Calculated properties

[r2SCAN+U+rVV10] molybdenum dioxide (R3m), 300 K: lattice heat conductivity = 130 W/m-K, k_L (no isotope scattering) = 160 W/m-K, κ_L at 100 nm grain size = 49 W/m-K, phononic thermal diffusivity = 54 mm²/s, constant-volume volumetric heat capacity ρc_v = 2.51 MJ/(m³ K), heat-capacity-weighted phonon–phonon linewidth in per cent of frequency = 0.39